Simulation summary

* Ru-Ni-Al compound Ru3NiAl6 (space group Amm2): r2SCAN lattice parameter along the a axis 4.316 Å, b lattice parameter 4.317 Å, c-axis length 14.30 Å, density ρ 6.529 g/cm^3, average distance from each atom to its closest neighbor 2.521 Å, closest atom–atom distance 2.491 Å
* ZrMnPt (space group P4/nmm): PET-OMat-S (machine-learned potential) (remark: not the ground state) elastic constant C44 57.78 GPa, Poisson's ratio (Hill) 0.319, longitudinal wave velocity of the polycrystalline aggregate 3.928 km s⁻¹, aggregate shear-wave velocity V_S 2.023 km s⁻¹, Debye temperature from elastic wave velocities 259.8 K
* NpO2(IO3) (space group Pna2_1): r2SCAN upper limit of the energy barrier to polarisation reversal 246 meV atom⁻¹, upper bound on the polar well depth 140 meV atom⁻¹, intrinsic coercive field E_c (upper bound) 207 MV/cm, energy of the nonpolar reference structure relative to the polar phase 140 meV atom⁻¹
* SrAtF (space group P4/nmm): r²SCAN+rVV10 number of 6p electrons per astatine atom in filled states 5.7, occupied At 6p band center relative to the valence band maximum -1.10 eV, number of 2p electrons per fluorine atom in filled states 5.8, occupied F 2p band center relative to the valence band maximum -4.84 eV
* Ca(BF4)2 (space group R-3): r²SCAN+rVV10 EFG tensor eigenvalue V_zz for Ca 0.29 ×10²¹ V/m², asymmetry parameter of the electric field gradient at Ca 0.00, Ca quadrupolar coupling constant C_Q (absolute value) 0.290 MHz, highest zero-field quadrupole resonance frequency of the Ca nuclei 0.062 MHz, EFG tensor eigenvalue V_zz for B 0.22 ×10²¹ V/m², asymmetry parameter of the electric field gradient at B 0.00
* rock-salt TiC, -1.5% uniaxial deformation along [001]: LDA mean density of states in a window of roughly ±0.2 eV centred on E_F 0.143 states/eV per atom, E(ε) − E(0) 3.884 meV atom⁻¹, tension-positive uniaxial stress -8.875 GPa
* Ni9IrGe2 (space group P4/mmm): r2SCAN Drude plasma frequency 3.48 eV, rms band velocity at the Fermi level 2.46 ×10⁵ m/s, figure of merit ρ_0λ 13.0 ×10⁻¹⁶ Ω m², minimum plasma frequency 2.92 eV, plasma frequency along the direction where it is highest 3.72 eV, ρ × λ (best axis) 11.0 ×10⁻¹⁶ Ω m²
* platinum indium silicide (Pt7InSi2) (space group I4/mmm), (001) facet: the study of adsorption in BEEF-vdW (on RPBE's structures) BEEF-vdW ensemble spread in ΔE_ads(CO) 0.17 eV